{"compound": "cubic AgPtMo6", "space_group": "Pm-3", "method": "GGA-PBEsol", "cell volume (Z = 1) [Å³]": 122.8}
{"compound": "hexagonal Ga3Co2Ti3", "space_group": "P-62m", "method": "r²SCAN", "cell volume [Å³]": 113.5, "number of atoms in the cell": 8}
{"compound": "orthorhombic Ni2CuTa4", "space_group": "Cmmm", "method": "GGA-PBEsol", "cell volume [Å³]": 203.2, "number of formula units Z": 2}
{"compound": "HfSi2", "space_group": "Fm-3m", "method": "LDA", "cell volume [Å³]": 232.3, "number of atoms in the cell": 12}
{"compound": "ZrRh2SnSb2", "space_group": "P-42m", "method": "r2SCAN+rVV10", "cell volume (24 atoms) [Å³]": 487.0, "volume per atom [Å³]": 20.29}
{"compound": "orthorhombic VTaO5", "space_group": "Cmmm", "method": "r²SCAN", "cell volume [Å³]": 478.5, "number of formula units Z": 4}
{"compound": "cubic PtMnAs", "space_group": "F-43m", "method": "r²SCAN", "cell volume (12 atoms) [Å³]": 214.9}
{"compound": "hexagonal Ca3NP", "space_group": "P6_3/mmc", "method": "r²SCAN", "cell volume (10 atoms) [Å³]": 211.9}
{"compound": "cubic TiC", "method": "GGA-PBEsol", "cell volume [Å³]": 79.11, "number of atoms in the cell": 8}
{"compound": "SrPt4O8", "space_group": "R-3m", "method": "CHGNet 0.3.0 (machine-learned potential)", "cell volume (hexagonal axes) [Å³]": 607.6, "number of formula units Z": 3}
{"compound": "Cs5CuAs2", "space_group": "R-3m", "method": "PET-OMat-S+D3(BJ) (machine-learned potential)", "cell volume (hexagonal axes) [Å³]": 911.8, "number of formula units Z": 3}
{"compound": "monoclinic Sn2K2Se5", "space_group": "C2/c", "method": "r2SCAN+rVV10", "cell volume [Å³]": 1070, "number of formula units Z": 4}
{"compound": "hexagonal AlTi6SiC4", "space_group": "P-6m2", "method": "PET-MAD-S 1.6 (machine-learned potential)", "cell volume (12 atoms) [Å³]": 149.0, "volume per atom [Å³]": 12.42}
{"compound": "monoclinic La4SiO8", "space_group": "C2/m", "method": "GGA-PBEsol", "cell volume [Å³]": 416.9, "number of atoms in the cell": 26, "volume per atom [Å³]": 16.04}
{"compound": "Cr2Se2IBr", "space_group": "P3m1", "method": "r2SCAN+rVV10", "cell volume (6 atoms) [Å³]": 146.6}
{"compound": "tetragonal FeGdSi", "space_group": "P4/nmm", "method": "r²SCAN", "cell volume [Å³]": 110.7, "number of atoms in the cell": 6, "volume per atom [Å³]": 18.45}
{"compound": "orthorhombic Ga2PbO4", "space_group": "Ama2", "method": "GGA-PBE", "cell volume (Z = 4) [Å³]": 444.2, "volume per atom [Å³]": 15.86}
{"compound": "tetragonal Pd6YSb", "space_group": "P4/mmm", "method": "r²SCAN", "cell volume (8 atoms) [Å³]": 133.2}
{"compound": "rhombohedral Al3In2As3P2", "space_group": "R3m", "method": "PET-OMAD-S (machine-learned potential)", "cell volume (hexagonal axes) [Å³]": 716.1, "number of formula units Z": 3}
{"compound": "monoclinic AgAsO2", "space_group": "C2/m", "method": "SevenNet-0 (machine-learned potential)", "cell volume (16 atoms) [Å³]": 278.0, "volume per atom [Å³]": 17.38}
{"compound": "monoclinic VCo2O5", "space_group": "Cc", "method": "r²SCAN", "cell volume [Å³]": 301.4, "number of atoms in the cell": 32, "volume per atom [Å³]": 9.420}
{"compound": "cubic Cu6GeWS8", "space_group": "F-43m", "method": "r²SCAN", "cell volume [Å³]": 1209, "number of formula units Z": 4, "volume per atom [Å³]": 18.89}
{"compound": "B2 NiAl", "space_group": "Pm-3m", "method": "GGA-PBE", "cell volume [Å³]": 24.28, "number of atoms in the cell": 2, "volume per atom [Å³]": 12.14}
{"compound": "hexagonal AlWZrC", "space_group": "P6_3mc", "method": "GGA-PBEsol", "cell volume [Å³]": 117.5, "number of atoms in the cell": 8}
{"compound": "LuFe2CoC", "space_group": "P4/mmm", "method": "HSE", "cell volume [Å³]": 67.05, "number of formula units Z": 1, "volume per atom [Å³]": 13.41}
{"compound": "trigonal ordered Sc0.5In0.5N", "space_group": "P3m1", "method": "GGA-PBE", "cell volume [Å³]": 61.44, "number of atoms in the cell": 4}
{"compound": "Ga3AlB2P6", "space_group": "Cm", "method": "PET-OMAD-S (machine-learned potential)", "cell volume (24 atoms) [Å³]": 406.3, "volume per atom [Å³]": 16.93}
{"compound": "ZnGe5As2", "space_group": "P-4m2", "method": "HSE", "cell volume [Å³]": 183.2, "number of formula units Z": 1}
{"compound": "Rb2MgI4", "space_group": "P21/m", "method": "r2SCAN+rVV10", "cell volume [Å³]": 621.5, "number of atoms in the cell": 14}
{"compound": "monoclinic AgGeNbO5", "space_group": "C2/c", "method": "r²SCAN", "cell volume (Z = 4) [Å³]": 420.2, "volume per atom [Å³]": 13.13}
{"compound": "orthorhombic MoVCsO6", "space_group": "Imma", "method": "r²SCAN", "cell volume [Å³]": 512.3, "number of atoms in the cell": 36, "volume per atom [Å³]": 14.23}
{"compound": "trigonal TiHfGe2C4", "space_group": "P3m1", "method": "MS0", "cell volume [Å³]": 106.3, "number of atoms in the cell": 8}